Simulation summary

According to r²SCAN+U, ZnMnF$_5$ (No. 14) has a V/N of 12.3 A^3/atom.
According to DFT-r2SCAN, Hf6NiGa2 (P-62m) has a V/N of 19.2 A^3/atom.
At the DFT-r2SCAN level, Ta$_2$Mo$_{13}$ (No. 2) shows a V/N of 15.9 A^3/atom.
At the DFT-r2SCAN level, CaMg$_3$Ag$_4$ (No. 123) shows a V/N of 19.9 A^3/atom.